Calculated properties

| formula | space group | system | theory | remark | result |
|---|---|---|---|---|---|
| Zr₂ON₂ | No. 1 | - | r²SCAN | - | formation energy per atom -2.40 eV per atom |
| La2Ir5Ge4 | Fmmm | - | r²SCAN | - | Fermi-level density of states g(EF) in the presence of SOC 0.45 per eV per atom |
| GaPd₃Mn | No. 15 | - | r²SCAN | - | resistivity × MFP, worst axis 21.6 ×10⁻¹⁶ Ω m² |
| Zr3Ni on amorphous ZrO2 | - | - | r2SCAN with HSE06 band edges | a learned potential made the glass; doubtful | barrier height ΦBp 4.234 eV |
| PbCa₂BaI₈ | No. 10 | - | r2SCAN+rVV10 | - | ΔE_hull 65 meV per atom; atomization energy per atom 3.35 eV per atom; density 4.51 g/cm³; energy of formation including the spin-orbit interaction -1.531 eV per atom |
| Bi₂Te₂S | No. 11 | 300 K | r2SCAN+rVV10 | - | median group velocity of heat-carrying phonons along the direction of lowest thermal conductivity 0.94 km s⁻¹; median τ of heat-carrying phonons along the direction of lowest κ 7.7 ps |
| BeRbP | No. 62 | - | r2SCAN+rVV10 | - | shear modulus μ 17.1 GPa; tensile modulus 43.4 GPa; negative ratio of transverse to axial strain 0.27; density 2.87 g/cm³; B 28.7 GPa; universal anisotropy factor AU 3.3 |
| Sn₄S₅ | No. 87 | - | r2SCAN+rVV10, from the Fermi surface | - | directionally averaged Drude plasma energy 3.45 eV |